Calculated properties

- cubic ReBe22 (space group Fd-3m): r2SCAN principal component of the electric field gradient at the rhenium site 0.00 ×10²¹ V/m²
- monoclinic CsLiInBr3 (space group P21/m): r2SCAN+rVV10 n(Cs 5p) per atom summed over filled states 6.0, centroid of the occupied Cs 5p PDOS (E_VBM = 0) -7.84 eV, n(In 5s) per atom summed over filled states 1.9, centroid of the occupied In 5s PDOS (E_VBM = 0) -2.23 eV, n(In 5p) per atom summed over filled states 0.9, n(Br 4p) per atom summed over filled states 5.6
- monoclinic ordered FeGa1.5Al2.5 (space group Pc): r2SCAN crystal density 5.07 g/cm3, decomposition energy (negative if stable) 118 meV/atom, cohesive energy (E_coh) 3.63 eV per atom, density of states at the Fermi level 0.09 per eV per atom
- glassy 58.7In2O3-41.3ZnO (mol%): r2SCAN+rVV10 (remark: a learned potential made the glass) harmonic heat capacity at 500 K 0.437 J g⁻¹ K⁻¹, harmonic heat capacity at 600 K 0.449 J g⁻¹ K⁻¹
- orthorhombic Sc2Ni2Sn (space group Immm): r2SCAN (remark: metallic, and in good metals electrons carry most of the heat) Pugh ratio (K/G) 3.48, longitudinal acoustic velocity 5.00 km s⁻¹, speed of sound (transverse waves) 2.28 km s⁻¹, v_m 2.57 km s⁻¹, Debye temperature T_D 297 K, theoretical minimum κ_L 0.80 W m-1 K-1
- monoclinic Sr2Bi2O2Te3 (space group C2/m): r2SCAN and r2SCAN+rVV10 total (electronic + ionic) dielectric constant 38.6
- monoclinic SrBi4S7 (space group Cm): r2SCAN and r2SCAN+rVV10 ε_∞ 9.86, real part of the refractive index 3.14, birefringence Δn 0.418, below-bandgap Fresnel reflectance 0.267, electronic polarizability volume 56.5 Å³ per formula unit, maximum polar LO phonon wavenumber 297 cm-1
- monoclinic Nb2Se5 (space group C2/m): r2SCAN volume per atom 28.0 Å³ per atom